First-principles data

Formula & Space group & Theory & Remark & Result \\
\hline
cubic Y3Tl & Pm-3m, No. 221 & LDA & - & unit cell volume 105.0 Å³; number of formula units Z 1 \\
trigonal Sn3Si & P3m1, No. 156 & GFN1-xTB (tight binding) & - & unit cell volume 369.5 Å³; number of formula units Z 3; volume per atom 30.79 Å³ \\
MgCo2O3 & Imm2 & PBE & not the ground state & volume of the unit cell 142.8 Å³; number of formula units Z 2 \\
Li2HfO3 & C2/c & PBE & - & unit-cell volume (Z = 4) 246.2 Å³ \\